Calculated properties

With r²SCAN, we obtain for tetragonal Ni₄In₂N (I4/mmm) a mean Bader charge on nickel atoms of 0.10 e, a mean Bader charge on indium atoms of 0.42 e and a mean Bader charge on nitrogen atoms of -1.22 e.
With r²SCAN, we obtain for orthorhombic ScCo₂GaC (Cmcm) a mean Bader charge on scandium atoms of 1.74 e, a mean Bader charge on cobalt atoms of -0.16 e, a mean Bader charge on gallium atoms of -0.14 e and a mean Bader charge on carbon atoms of -1.29 e.
Calculations on CrAl2 (Cmcm) with r²SCAN yield a mean Bader charge on chromium atoms of -0.65 e and a mean Bader charge on aluminum atoms of 0.32 e.
With r²SCAN, we obtain for monoclinic SrCa₂IrO₆ (P2₁/c) a mean Bader charge on strontium atoms of 1.60 e, a mean Bader charge on calcium atoms of 1.60 e, a mean Bader charge on iridium atoms of 2.31 e and a mean Bader charge on oxygen atoms of -1.18 e.
Calculations on FeSeO4 (Pnma) with r2SCAN+U yield a mean Bader charge on iron atoms of 1.57 e, a mean Bader charge on selenium atoms of 3.00 e and a mean Bader charge on oxygen atoms of -1.14 e.
Calculations on orthorhombic CaBiCr₂O₆ (Pmn2₁) with r2SCAN+U yield a mean Bader charge on calcium atoms of 1.60 e, a mean Bader charge on bismuth atoms of 2.05 e, a mean Bader charge on chromium atoms of 1.93 e and a mean Bader charge on oxygen atoms of -1.25 e.
Calculations on orthorhombic Ba₇GeN₆ (Pbcn) with r²SCAN yield a mean Bader charge on barium atoms of 1.28 e, a mean Bader charge on germanium atoms of 1.74 e and a mean Bader charge on nitrogen atoms of -1.78 e.
With r²SCAN, we obtain for Cu2O2F (C2/c) a mean Bader charge on copper atoms of 1.29 e, a mean Bader charge on oxygen atoms of -0.95 e and a mean Bader charge on fluorine atoms of -0.68 e.
With r2SCAN+U, we obtain for orthoferrite SmFeO₃ a mean Bader charge on samarium atoms of 2.20 e, a mean Bader charge on iron atoms of 1.89 e and a mean Bader charge on oxygen atoms of -1.36 e.
With r2SCAN+rVV10, we obtain for rhombohedral KScSe₂ (R3̄m) a mean Bader charge on potassium atoms of 0.79 e, a mean Bader charge on scandium atoms of 1.83 e and a mean Bader charge on selenium atoms of -1.31 e.
Calculations on tetragonal MoAl (P4/nmm) with r²SCAN yield a mean Bader charge on molybdenum atoms of -0.69 e and a mean Bader charge on aluminum atoms of 0.69 e.
With r2SCAN+rVV10, we obtain for cubic Fr₂AuSbCl₆ (Fm3̄m) a mean Bader charge on francium atoms of 0.89 e, a mean Bader charge on gold atoms of 0.51 e, a mean Bader charge on antimony atoms of 1.60 e and a mean Bader charge on chlorine atoms of -0.65 e.